First-principles data

Formula & Space group & System & Method & Remark & Result & expt. \\
\hline
Ag$_2$MgSnS$_4$ (silver magnesium tin sulfide) & I-4 & Ag-site vacancy (VAg), site 2c at 0 0.5 0.25 & HSE06 & further charges may be stable & (+1/0) defect level above the top of the valence band 0.11 eV; (+1/0) defect level below the bottom of the conduction band 1.82 eV; (0/-1) defect level above the top of the valence band 0.14 eV; (0/-1) defect level below the bottom of the conduction band 1.79 eV & - \\
Na2NiSi4O10 & P-1 & - & r2SCAN+U & - & C$_{45}$ -5.8 GPa; C$_{46}$ -0.8 GPa; C$_{56}$ -2.3 GPa & - \\
YSc2Ge6SbTe12 & C2/m & - & r2SCAN+rVV10 & - & density ρ 5.75 g/cm³; energy above the lowest-energy combination of other phases 46 meV/atom; energy of cohesion 3.71 eV atom⁻¹ & - \\
Cd2PbS2Te & I-4m2 & - & LDA & - & formation energy from the elements -0.4 eV atom⁻¹ & - \\
Bi$_3$FeCr$_2$O$_{12}$ (bismuth iron chromium oxide) & C2/c & - & r2SCAN+U & - & formation energy from the elements -1.6 eV atom⁻¹ & - \\
ScGa$_3$ in contact with Ge(111) & - & - & r2SCAN with HSE06 band edges & this method failed its lab check & n-SBH 0.48 eV; p-SBH 0.17 eV & - \\
CaNiO$_6$Si$_2$ & C2/c & - & r2SCAN+U and HSE06 & - & static ε$_r$ 8 & static permittivity 8.3 (monoclinic C2/c, ceramic, at 8-12 GHz, corrected for porosity) \\
TlCdAsBr6 & P312 & - & HSE06 & - & calculated bandgap 3.0 eV & - \\